Computed values

orthorhombic Sc$_4$GaSnN (Cmcm) by r²SCAN → energy above the hull (EAH) 42 meV/atom, cohesive energy 4.95 eV atom⁻¹, DOS at the Fermi level 0.10 per eV per atom, γ$_{bare}$ 1.61 mJ/(mol K²), density ρ 4.63 g/cc, spin-orbit-corrected formation energy per atom -1.098 eV atom⁻¹
trigonal BiI$_3$ (P-31m) by r2SCAN+rVV10 → S$_{vib}$ at 50 K 60.4 J/(mol K), S$_{vib}$ at 100 K 116.0 J/(mol K), S$_{vib}$ at 200 K 181.6 J/(mol K), S$_{vib}$ at 298 K 220.4 J/(mol K), S$_{vib}$ at 600 K 289.6 J/(mol K), S$_{vib}$ at 1000 K 340.8 J/(mol K) [measured: BiI3 (trigonal, R-3): standard entropy 234 J/(mol K)]
Mn$_3$N, (11-20) surface slab, about 8 Å thick, with Ni for the outermost Mn by PBEsol+DMFT → Sommerfeld coefficient γ 16.800 mJ/(mol K²)
Y3Ru2Zn (P4/mmm) by r²SCAN → energy above the hull (EAH) 2 meV/atom, cohesive energy 4.78 eV atom⁻¹, DOS at the Fermi level 0.64 per eV per atom, γ$_{bare}$ 9.06 mJ/(mol K²), density ρ 7.16 g/cc
orthorhombic BaLaIn$_6$ (Pmm2) by r²SCAN → energy above the hull (EAH) 87 meV/atom, cohesive energy 3.04 eV atom⁻¹, DOS at the Fermi level 0.41 per eV per atom, γ$_{bare}$ 7.76 mJ/(mol K²), density ρ 6.82 g/cc
Ti2Fe2CoPtAl2 (P-4m2) by r²SCAN → energy above the hull (EAH) 9 meV/atom, cohesive energy 5.14 eV atom⁻¹, DOS at the Fermi level 0.33 per eV per atom, γ$_{bare}$ 6.32 mJ/(mol K²), density ρ 8.21 g/cc, spin-orbit-corrected formation energy per atom -0.600 eV atom⁻¹
trigonal Rb$_9$Au$_3$O$_2$ (P-3m1) by r²SCAN → energy above the hull (EAH) 25 meV/atom, cohesive energy 2.20 eV atom⁻¹, DOS at the Fermi level 0.38 per eV per atom, γ$_{bare}$ 12.5 mJ/(mol K²), density ρ 4.46 g/cc, spin-orbit-corrected formation energy per atom -0.560 eV atom⁻¹
Ti4Ge3 (I-43d) by r2SCAN, harmonic → band-edge frequency ratio f$_{upper}$/f$_{lower}$ of the first phononic bandgap calculated with r2SCAN (1 if no gap exists) 1.11, r2SCAN-calculated energy of zero-point motion 37.9 meV/atom, r2SCAN vibrational entropy at 298 K 196.7 J/(mol K)
hexagonal La$_{12}$Fe$_5$C$_{15}$ (P-62m) by r²SCAN → energy above the hull (EAH) 6 meV/atom, cohesive energy 6.03 eV atom⁻¹, DOS at the Fermi level 0.21 per eV per atom, γ$_{bare}$ 15.7 mJ/(mol K²), density ρ 6.28 g/cc
orthorhombic SrCaCuGe$_2$Si (Fmmm) by r²SCAN → energy above the hull (EAH) 27 meV/atom, cohesive energy 3.94 eV atom⁻¹, DOS at the Fermi level 0.15 per eV per atom, γ$_{bare}$ 2.10 mJ/(mol K²), density ρ 4.53 g/cc
hexagonal Y$_3$AlTiS$_7$ (P6$_3$) by r²SCAN → C$_V$,m at 50 K 58 J/(mol K), C$_V$,m at 100 K 150 J/(mol K), C$_V$,m at 200 K 239 J/(mol K), C$_V$,m at 298 K 269 J/(mol K), C$_V$,m at 600 K 292 J/(mol K), C$_V$,m at 1000 K 296 J/(mol K)
tetragonal Gd$_4$SnSe$_3$ (I4/mmm) by r2SCAN+rVV10 → energy above the hull (EAH) 0.0 meV/atom, cohesive energy 5.37 eV atom⁻¹, DOS at the Fermi level 0.39 per eV per atom, γ$_{bare}$ 7.36 mJ/(mol K²), density ρ 7.85 g/cc, spin-orbit-corrected formation energy per atom -1.780 eV atom⁻¹
Sc4Mg5In (C2/m) by r²SCAN → energy above the hull (EAH) 16 meV/atom, cohesive energy 2.86 eV atom⁻¹, DOS at the Fermi level 0.67 per eV per atom, γ$_{bare}$ 15.9 mJ/(mol K²), density ρ 3.04 g/cc
(100)-oriented tetragonal BaRhGe$_3$ surface (I4mm), 4.5 Å film by PBEsol+DMFT → Sommerfeld coefficient γ 11.070 mJ/(mol K²)
tetragonal La$_4$YPd$_{15}$ (P4/mmm) by r²SCAN → energy above the hull (EAH) 0.0 meV/atom, cohesive energy 4.90 eV atom⁻¹, DOS at the Fermi level 0.24 per eV per atom, γ$_{bare}$ 11.6 mJ/(mol K²), density ρ 10.19 g/cc
tetragonal LaVO$_4$ (I4$_1$/a) by r²SCAN → C$_V$,m at 50 K 20.4 J/(mol K), C$_V$,m at 100 K 53.4 J/(mol K), C$_V$,m at 200 K 93.0 J/(mol K), C$_V$,m at 298 K 113.4 J/(mol K), C$_V$,m at 600 K 137.4 J/(mol K), C$_V$,m at 1000 K 144.6 J/(mol K)
monoclinic BiMgO(PO$_4$) (P2$_1$/c) by r²SCAN → C$_V$,m at 50 K 24.0 J/(mol K), C$_V$,m at 100 K 59.2 J/(mol K), C$_V$,m at 200 K 109.6 J/(mol K), C$_V$,m at 298 K 139.2 J/(mol K), C$_V$,m at 600 K 176.8 J/(mol K), C$_V$,m at 1000 K 190.4 J/(mol K)
SrZn2GaGe (I4mm) by r²SCAN → energy above the hull (EAH) 0.0 meV/atom, cohesive energy 2.74 eV atom⁻¹, DOS at the Fermi level 0.23 per eV per atom, γ$_{bare}$ 2.75 mJ/(mol K²), density ρ 5.98 g/cc
tetragonal CoAg$_2$Cu$_2$ (I4/mmm), -1% biaxial strain in the (001) plane by PBEsol+DMFT → Sommerfeld coefficient γ 67.35 mJ/(mol K²)
cubic Cu$_2$ZnGa (Fm-3m) by r²SCAN → energy above the hull (EAH) 39 meV/atom, cohesive energy 3.11 eV atom⁻¹, DOS at the Fermi level 0.18 per eV per atom, γ$_{bare}$ 1.68 mJ/(mol K²), density ρ 8.55 g/cc
orthorhombic Ti$_4$Fe$_2$As$_3$ (Amm2) by r²SCAN → energy above the hull (EAH) 47 meV/atom, cohesive energy 4.83 eV atom⁻¹, DOS at the Fermi level 0.43 per eV per atom, γ$_{bare}$ 9.09 mJ/(mol K²), density ρ 6.65 g/cc
tetragonal Pd$_5$AgSb (P4/mmm) by r²SCAN → energy above the hull (EAH) 45 meV/atom, cohesive energy 3.94 eV atom⁻¹, DOS at the Fermi level 0.40 per eV per atom, γ$_{bare}$ 6.65 mJ/(mol K²), density ρ 10.62 g/cc, spin-orbit-corrected formation energy per atom -0.231 eV atom⁻¹
TiPd8Sb2 (Immm) by r²SCAN → energy above the hull (EAH) 30 meV/atom, cohesive energy 4.37 eV atom⁻¹, DOS at the Fermi level 0.30 per eV per atom, γ$_{bare}$ 7.8 mJ/(mol K²), density ρ 10.46 g/cc, spin-orbit-corrected formation energy per atom -0.489 eV atom⁻¹
BaSrIn (I4mm) by r²SCAN → energy above the hull (EAH) 37 meV/atom, cohesive energy 2.47 eV atom⁻¹, DOS at the Fermi level 0.58 per eV per atom, γ$_{bare}$ 4.11 mJ/(mol K²), density ρ 4.23 g/cc
K2CrPN4 (I-4) by r²SCAN → energy above the hull (EAH) 31 meV/atom, cohesive energy 4.07 eV atom⁻¹, DOS at the Fermi level 0.07 per eV per atom, γ$_{bare}$ 1.44 mJ/(mol K²), density ρ 3.17 g/cc
MgHf2Zr2 (Cmcm) by r²SCAN → energy above the hull (EAH) 55 meV/atom, cohesive energy 5.13 eV atom⁻¹, DOS at the Fermi level 0.67 per eV per atom, γ$_{bare}$ 7.90 mJ/(mol K²), density ρ 8.24 g/cc, spin-orbit-corrected formation energy per atom 0.031 eV atom⁻¹
monoclinic Ba$_2$Ni (C2/m) by r2SCAN+rVV10 → energy above the hull (EAH) 39 meV/atom, cohesive energy 3.08 eV atom⁻¹, DOS at the Fermi level 0.80 per eV per atom, γ$_{bare}$ 5.64 mJ/(mol K²), density ρ 4.25 g/cc
trigonal Ba$_3$ZnSb$_2$O$_9$ (P-3m1) by r²SCAN → S$_{vib}$ at 50 K 26 J/(mol K), S$_{vib}$ at 100 K 99 J/(mol K), S$_{vib}$ at 200 K 244 J/(mol K), S$_{vib}$ at 298 K 360 J/(mol K), S$_{vib}$ at 600 K 594 J/(mol K), S$_{vib}$ at 1000 K 778 J/(mol K)
bulk Ni$_2$Zn$_{11}$ by r²SCAN → volume change on formation from the elements -4.71 %, formation enthalpy -209.6 kJ/mol, E(compound) − E(competing phases) -111.5 kJ/mol, Young's modulus 140.700 GPa, bulk elastic modulus 117.7 GPa, modulus of rigidity (G) 54.1 GPa
monoclinic Ni$_2$Pt$_4$Cu$_5$ (P2/m) by r²SCAN → energy above the hull (EAH) 88 meV/atom, cohesive energy 4.75 eV atom⁻¹, DOS at the Fermi level 0.63 per eV per atom, γ$_{bare}$ 16.4 mJ/(mol K²), density ρ 14.06 g/cc, spin-orbit-corrected formation energy per atom -0.058 eV atom⁻¹
tetragonal La$_3$Hf$_2$N$_6$ (I4/mmm) by r²SCAN → energy above the hull (EAH) 81 meV/atom, cohesive energy 6.44 eV atom⁻¹, DOS at the Fermi level 0.24 per eV per atom, γ$_{bare}$ 6.3 mJ/(mol K²), density ρ 8.09 g/cc, spin-orbit-corrected formation energy per atom -1.605 eV atom⁻¹
tetragonal Cu$_8$As (I4/mmm) by r²SCAN → energy above the hull (EAH) 28 meV/atom, cohesive energy 3.75 eV atom⁻¹, DOS at the Fermi level 0.32 per eV per atom, γ$_{bare}$ 6.66 mJ/(mol K²), density ρ 8.98 g/cc